DFT results

1. Zr3AlC2 MAX phase, compare: mixture: RPBE band gap in RPBE 0.00 eV